DFT results

formula	space group	case	theory	remark	result
Bi2Se2S	R-3m, No. 166	-	HSE06 + SOC	-	intrinsic σ/τ at 300 K 0.033 ×10¹⁸ per Ω m s; intrinsic σ/τ at 600 K 0.35 ×10¹⁸ per Ω m s; intrinsic σ/τ at 900 K 1.1 ×10¹⁸ per Ω m s
ZnNi9O10	P-1, No. 2	(101) facet, outermost layer 2 O (out of Ni2O2), subsurface 2 Ni (out of Ni2O2), Ni2O2 and ZnNiO2	r2SCAN+U	-	computed band gap at the surface 0.92 eV
RbY2Cu3S5	Cmcm	-	r2SCAN + SOC	-	spin splitting of the valence band 0.00 meV; k-linear spin-splitting coefficient of the valence band 0.00 eV Å; SOC-induced conduction-band spin splitting 0.00 meV; conduction-band spin-splitting coefficient α 0.00 eV Å
Cs4IO5	I4	-	r2SCAN+rVV10	-	I–O nearest-neighbor distance 1.84 angstrom; Cs–O nearest-neighbor distance 2.94 angstrom
ScTi2N	Cmmm, No. 65	(110) facet, outermost layer Ti, subsurface N	DFT-r2SCAN	-	workfunction 3.1 eV
CaPdAl9	P6_3/mmc, No. 194	-	DFT-r2SCAN	-	4d-projected electron count per Pd site in the occupied bands 9.3; Pd 4d-band center vs. EF (occupied states) -5.09 eV; 3p-projected electron count per Al site in the occupied bands 2.2; Al 3p-band center vs. EF (occupied states) -3.81 eV
Al2Te5	I4/m	-	HSE06 + SOC	-	intrinsic σ/τ at 900 K 0.00077 ×10¹⁸ per Ω m s
Cs3Rb3MnCl8	R-3m	-	r2SCAN+U+rVV10	-	magnetic moment per atom 0.3 μ_B/atom
Rb2KOsO4	I4/mmm, No. 139	-	r2SCAN shifted to the HSE06 gap	-	long-wavelength index of refraction 1.90; optical permittivity ε_opt 3.61; n at 589 nm 1.97; zero-frequency electronic birefringence Δn(0) 0.319; 589 nm birefringence 0.380; E_onset (direct absorption, α = 1/μm) 2.74 eV
AlCr2Se4	Fd-3m, No. 227	-	DFT-r2SCAN	-	formation energy per atom -0.9 eV per atom
yttrium monoaluminate	Pnma, No. 62	vacancy on the Al sublattice, under the most favorable growth conditions for the defect	r2SCAN with HSE06 band edges	-	defect formation energy at mid-gap -0.54 eV
Ba2RuNbO6	Fm-3m, No. 225	-	DFT-r2SCAN	-	magnetic moment on the ruthenium atom 0.63 μB; magnetic moment on the niobium atom -0.05 μB; magnetic moment on the oxygen atom 0.05 μB
dithallium tritelluride	C2/c, No. 15	holes	r2SCAN + SOC	The undoped crystal's own electrons and holes change the coefficient by 10 μV/K or more up to 10¹⁸ per cm³ at 600 K and up to 10¹⁹ at 900 K, and the second set's often at heavier doping and lower temperature too. Those values, of which some even have their sign reversed, hang on the gap, and on giving electrons and holes the same relaxation time. r2SCAN usually makes a gap too narrow. HSE06 gives these bands a gap of 0.68 eV	thermopower at 900 K for a doping level of 1e+18 cm⁻³ -174 μV/K; thermopower at 900 K for a doping level of 1e+19 cm⁻³ 155 μV/K; thermopower at 900 K for a doping level of 1e+20 cm⁻³ 306 μV/K; thermopower at 900 K for a doping level of 1e+21 cm⁻³ 132 μV/K
FeCo6Al3	P2_1/m, No. 11	(10-2) facet	DFT-r2SCAN	-	surface energy 2.3 J m⁻²
barium monoferrite	Cmc2_1, No. 36	absolute temperature 300 K	r2SCAN+U	-	frequency ω at which the normalized cumulative κL of 100 nm grains reaches 50% 47 cm^-1; frequency ω at which the normalized cumulative κL of 100 nm grains reaches 90% 196 cm^-1
cubic rubidium magnesium trichloride	-	biaxial ε∥ = +0.5%, (110) plane	DFT-HSE06	-	computed lowest direct bandgap 5.972 eV; strain-induced change in total energy 0.265 meV atom⁻¹; average in-plane stress (σxx + σyy)/2 (tensile > 0) 0.332 GPa
BaC2O2N4·3H2O	Pnma, No. 62	(101) facet	r2SCAN+rVV10	-	surface energy 0.2 J m⁻²
Zr4SnS8	R-3m, No. 166	-	DFT-r2SCAN	-	K0 43 GPa
MnPtZn2	Fm-3m, No. 225	-	r2SCAN + SOC	-	spin contribution to the magnetization 0.80 T
C2H6N4Se2	P2_1/c, No. 14	biaxial ε∥ = +1%, (001) plane	DFT (LDA)	-	computed energy band gap 1.3 eV
Ti6AlIn2N3	C2/m, No. 12	-	DFT-PBEsol	-	formation energy per atom -1.2 eV per atom
RuSbP	Pmn2_1, No. 31	electrons in the conduction band	HSE06 + SOC	-	(PF/τ)_max (300 K) 7.6 ×10¹⁰ W/(m K² s); (PF/τ)_max (600 K) 23 ×10¹⁰ W/(m K² s); (PF/τ)_max (900 K) 45 ×10¹⁰ W/(m K² s)
InGaAl2N4	P3m1, No. 156	-	DFT-r2SCAN	-	formation energy per atom -0.9 eV per atom
NiRhIr4	P4/mmm, No. 123	-	DFT-r2SCAN	-	average atomic basin volume of nickel from Bader analysis 9.7 Å3; average atomic basin volume of rhodium from Bader analysis 13.2 Å3; average atomic basin volume of iridium from Bader analysis 14.6 Å3
NaSr2CsCl6	R3	-	DFT-r2SCAN	-	formation energy per atom -2.5 eV per atom
Cu2In3Ge	P-4m2	-	G₀W₀@r2SCAN	-	G0W0 electron lifetime at 2 eV 13.0 fs; inelastic mean free path of electrons at 2 eV from one-shot GW 14.4 nm; inelastic mean free path of electrons at 5 eV from one-shot GW 3.1 nm; quasihole lifetime at 2 eV from one-shot GW 11.5 fs; inelastic mean free path (IMFP) of 2 eV holes from G₀W₀ 9.6 nm
half-Heusler MgPtSb	-	-	vdW-DF-cx	without LO-TO splitting	highest-frequency Γ mode without LO–TO splitting 241 cm^-1
ZrRuGe	Ima2, No. 46	-	DFT-r2SCAN	-	Ru–Ge nearest-neighbor distance 2.51 angstrom; Zr–Ge nearest-neighbor distance 2.74 angstrom
CaGeSe2	Pmn2_1, No. 31	-	r2SCAN+rVV10	-	44 component of the elastic stiffness tensor in Voigt notation 20.2 GPa; 55 component of the elastic stiffness tensor in Voigt notation 48.6 GPa; 66 component of the elastic stiffness tensor in Voigt notation 21.6 GPa
Ca2Rh5InGa2	P4/mbm, No. 127	-	DFT-r2SCAN	-	bare Drude plasma energy 3.11 eV; lowest bare plasma energy over all polarisations 2.91 eV; lowest bulk plasmon energy 12.28 eV; −ε1/ε2 at 633 nm 0.16; solar absorptance at zero transmittance 44 %; luminous transmittance T_lum for a 10 nm thin film 32 %
CaBi2PdO6	R3, No. 146	electrons in the conduction band	HSE06 + SOC	-	thermopower at 600 K for a doping level of 1e+18 cm⁻³ -673 μV/K; thermopower at 600 K for a doping level of 1e+19 cm⁻³ -475 μV/K; thermopower at 600 K for a doping level of 1e+20 cm⁻³ -280 μV/K; thermopower at 600 K for a doping level of 1e+21 cm⁻³ -110 μV/K
NiZn6	Cmcm, No. 63	-	DFT-r2SCAN	-	interband ε2 at 0.5 eV 66; interband ε2 at 0.75 eV 45; interband ε2 at 1 eV 56; interband ε2 at 1.25 eV 46; interband ε2 at 1.5 eV 32; interband ε2 at 2 eV 24